- WMo₃Te₈ (tungsten molybdenum telluride) (No. 44): rev-vdW-DF2 cell volume 609.0 Å³, number of formula units Z 2
- RbBiO₂ (rubidium bismuth oxide) (No. 166): PBE volume of the conventional unit cell (hexagonal axes) 229.6 Å³, number of formula units Z 3, volume per atom 19.13 Å³
- MnRh₂Al₈ intermetallic (No. 71): r2SCAN volume of the unit cell 324.5 Å³, number of atoms in the cell 22, volume per atom 14.75 Å³
- MgRhCuGa intermetallic (No. 47): HSE06 (remark: doubtful: it relaxed to a cell whose proportions differ from the given one's by over 8%) conventional cell volume (Z = 1) 56.13 Å³, volume per atom 14.03 Å³
- CoPt₂Si₆ (cobalt platinum silicide) (No. 139): PET-OMat-S (machine-learned potential) unit cell volume 271.1 Å³, number of formula units Z 2
- Fe₃In₄ intermetallic (No. 12): PBEsol cell volume (14 atoms) 254.8 Å³
- ScInAl2O6 (R3): PET-OMAD-S (machine-learned potential) volume of the conventional unit cell (hexagonal axes, Z = 3) 299.3 Å³
- TaWCo₆ intermetallic (No. 123): PBEsol cell volume (Z = 1) 90.65 Å³, volume per atom 11.33 Å³
- BiSF (P3m1): HSE06+D3 (remark: doubtful: it relaxed to a cell whose proportions differ from the given one's by over 8%) conventional cell volume (3 atoms) 64.23 Å³
- hcp Hf: PET-OMAD-S (machine-learned potential) unit-cell volume (2 atoms) 43.43 Å³, volume per atom 21.71 Å³
- Tb2NiSi2 (C2/m): r2SCAN volume of the conventional unit cell 380.6 Å³, number of formula units Z 4
- Ta3CN2 (Amm2): HSE06 unit cell volume 138.3 Å³, number of formula units Z 2
- La₂CoP₂Se (No. 187): PBEsol cell volume V 177.5 Å³, number of formula units Z 1, volume per atom 29.59 Å³
- Al₅Ga intermetallic (No. 5): HSE06 cell volume V (24 atoms) 550.5 Å³
- NbMo₃ intermetallic (No. 123): PET-OMAD-S (machine-learned potential) unit cell volume 63.25 Å³, number of formula units Z 1
- NdTaO₄ (neodymium tantalum oxide) (No. 4): r2SCAN unit cell volume (Z = 4) 320.4 Å³
- Ti₂Si₃C₅ (No. 156): r2SCAN unit cell volume 114.2 Å³, number of formula units Z 1
- Ba3MoO6 (R-3): HSE06 cell volume V (hexagonal axes, Z = 3) 503.4 Å³
- Rh2HfIn (Fm-3m): r2SCAN conventional cell volume 266.4 Å³, number of formula units Z 4
- Ta₃MoS₈ (tantalum molybdenum sulfide) (No. 8): r2SCAN+rVV10 volume of the unit cell 459.4 Å³, number of formula units Z 2, volume per atom 19.14 Å³
- Cs3MoO3 (R-3): r2SCAN cell volume (hexagonal axes, 42 atoms) 1088 Å³
- Ni2SSe (I-4m2): WC unit cell volume 544.0 Å³, number of atoms in the cell 32
- Hg₃SSe₂ (No. 119): r2SCAN cell volume V (12 atoms) 340.2 Å³
- wurtzite GaP: SevenNet-l3i5 (machine-learned potential) unit-cell volume 83.68 Å³, number of atoms in the cell 4
- LiMn₂AsO₆ (No. 146): r2SCAN+U volume of the unit cell (hexagonal axes) 282.6 Å³, number of atoms in the cell 30, volume per atom 9.420 Å³
- AuAlS₂ (gold aluminum sulfide) (No. 13): r2SCAN+D4 volume of the conventional unit cell (Z = 2) 148.5 Å³, volume per atom 18.56 Å³
- WTiIr₂O₈ (tungsten titanium iridium oxide) (No. 71): PBEsol volume of the conventional unit cell (Z = 2) 257.3 Å³
- cubic SrF₂ (No. 225): PET-OMat-S (machine-learned potential) unit cell volume 201.8 Å³, number of formula units Z 4
- ordered SnSe₀.₂Te₀.₈ (No. 166): PBEsol cell volume (hexagonal axes) 902.2 Å³, number of atoms in the cell 30
- YAu₃Si₂ (yttrium gold silicide) (No. 191): HSE06 cell volume (6 atoms) 112.1 Å³
- LaZn4 (Cmcm): r2SCAN volume of the unit cell (20 atoms) 386.9 Å³, volume per atom 19.35 Å³
- Li₅Mn₂CrO₈ (lithium manganese chromium oxide) (No. 12): r2SCAN+U unit cell volume (32 atoms) 266.6 Å³, volume per atom 8.330 Å³